DFT results

Q: What does r²SCAN+rVV10 give for KAtBr₂ (space group R3̄m, no. 166)?
A: The electron density of states mass is 0.87 m_e, the effective density of conduction states at 300 K is 2e+19 per cm³, the distance to the next conduction band is 2.56 eV, the hole mass is 2.6 m_e, the hole density of states mass is 3.8 m_e and the effective density of valence states at 300 K is 1.9e+20 per cm³.

Q: What does r²SCANh give for Cs₂RbHf₃Ge₃SbO₁₆ (space group Cm, no. 8)?
A: The calculated least direct gap is 5.21 eV, the density is 4.53 g/cm³ and the energy above competing phases is 22 meV/atom.